Calculated properties

Task: estimate the r²SCAN result for tetragonal La2Rh2Sn (#127).
Answer: imaginary part of the interband dielectric function at 3 eV 15 and imaginary part of the interband dielectric function at 5 eV 8.6

Task: estimate the r²SCAN result for tetragonal Mg4Pd15Cu (#123).
Answer: imaginary part of the interband dielectric function at 0.5 eV 78, imaginary part of the interband dielectric function at 0.75 eV 52, imaginary part of the interband dielectric function at 1 eV 28, imaginary part of the interband dielectric function at 1.25 eV 22, imaginary part of the interband dielectric function at 1.5 eV 19 and imaginary part of the interband dielectric function at 2 eV 16

Task: estimate the r²SCAN result for orthorhombic YPtSn3 (#65).
Answer: imaginary part of the interband dielectric function at 3 eV 15 and imaginary part of the interband dielectric function at 5 eV 8.2

Q: What does r²SCAN give for hexagonal Ti3Ir2Au3 (#189)?
A: The imaginary part of the interband dielectric function at 3 eV is 17 and the imaginary part of the interband dielectric function at 5 eV is 12.